Simulation summary

r²SCAN+rVV10 predicts that ordered LaAs0.2P0.8 (Immm, orthorhombic) has a B/G ratio of 1.61, a longitudinal sound velocity of 5.15 km/s, a transverse acoustic velocity of 3.00 km/s, an average sound velocity of 3.33 km/s, a Debye temperature θD of 327 K and an amorphous limit of the lattice thermal conductivity of 0.67 W/(m·K). r²SCAN predicts that Ba3Au4Si4 (C2/m) (remark: metallic, and in good metals electrons carry most of the heat) has a B/G ratio of 2.27, a longitudinal sound velocity of 3.59 km/s, a transverse acoustic velocity of 1.89 km/s, an average sound velocity of 2.11 km/s, a Debye temperature θD of 217 K and an amorphous limit of the lattice thermal conductivity of 0.49 W/(m·K). r²SCAN predicts that GdIn (P4/mmm) (remark: metallic, and in good metals electrons carry most of the heat) has a B/G ratio of 2.58, a longitudinal sound velocity of 3.24 km/s, a transverse acoustic velocity of 1.64 km/s, an average sound velocity of 1.84 km/s, a Debye temperature θD of 182 K and an amorphous limit of the lattice thermal conductivity of 0.40 W/(m·K). r²SCAN gives AlGaPd2Mg4 (P-6m2, hexagonal) (remark: metallic, and in good metals electrons carry most of the heat) a B/G ratio of 1.80, a longitudinal sound velocity of 5.47 km/s, a transverse acoustic velocity of 3.09 km/s, an average sound velocity of 3.44 km/s, a Debye temperature θD of 391 K and an amorphous limit of the lattice thermal conductivity of 0.94 W/(m·K). r²SCAN predicts that CuNbSi (P4/nmm, tetragonal) (remark: metallic, and in good metals electrons carry most of the heat) has a B/G ratio of 1.79, a longitudinal sound velocity of 6.80 km/s, a transverse acoustic velocity of 3.85 km/s, an average sound velocity of 4.28 km/s, a Debye temperature θD of 529 K and an amorphous limit of the lattice thermal conductivity of 1.4 W/(m·K). r²SCAN predicts that barium zirconium borate (R-3, rhombohedral) has a B/G ratio of 2.38, a longitudinal sound velocity of 5.90 km/s, a transverse acoustic velocity of 3.06 km/s, an average sound velocity of 3.43 km/s, a Debye temperature θD of 432 K and an amorphous limit of the lattice thermal conductivity of 1.2 W/(m·K). r²SCAN+rVV10 predicts that C14H8N2O2 (P21/c, monoclinic) has a B/G ratio of 2.04, a longitudinal sound velocity of 3.64 km/s, a transverse acoustic velocity of 1.98 km/s, an average sound velocity of 2.21 km/s, a Debye temperature θD of 308 K and an amorphous limit of the lattice thermal conductivity of 0.93 W/(m·K). r²SCAN gives Sn3In4O12 (P1, triclinic) a B/G ratio of 2.71, a longitudinal sound velocity of 6.11 km/s, a transverse acoustic velocity of 3.04 km/s, an average sound velocity of 3.41 km/s, a Debye temperature θD of 442 K and an amorphous limit of the lattice thermal conductivity of 1.3 W/(m·K). r²SCAN gives Sc3Mg8 (R-3m) (remark: metallic, and in good metals electrons carry most of the heat) a B/G ratio of 1.48, a longitudinal sound velocity of 6.29 km/s, a transverse acoustic velocity of 3.75 km/s, an average sound velocity of 4.15 km/s, a Debye temperature θD of 437 K and an amorphous limit of the lattice thermal conductivity of 0.96 W/(m·K). r²SCAN gives Y4S3 (C2/m) (remark: metallic, and in good metals electrons carry most of the heat) a B/G ratio of 1.84, a longitudinal sound velocity of 5.54 km/s, a transverse acoustic velocity of 3.11 km/s, an average sound velocity of 3.46 km/s, a Debye temperature θD of 361 K and an amorphous limit of the lattice thermal conductivity of 0.80 W/(m·K). r²SCAN predicts that Zn3Pt2NiZr3 (P-62m, hexagonal) (remark: metallic, and in good metals electrons carry most of the heat) has a B/G ratio of 3.41, a longitudinal sound velocity of 4.60 km/s, a transverse acoustic velocity of 2.11 km/s, an average sound velocity of 2.38 km/s, a Debye temperature θD of 277 K and an amorphous limit of the lattice thermal conductivity of 0.75 W/(m·K). r²SCAN+U predicts that wolframite-type MnReO4 (P2/c) has a B/G ratio of 2.16, a longitudinal sound velocity of 5.31 km/s, a transverse acoustic velocity of 2.84 km/s, an average sound velocity of 3.17 km/s, a Debye temperature θD of 420 K and an amorphous limit of the lattice thermal conductivity of 1.2 W/(m·K).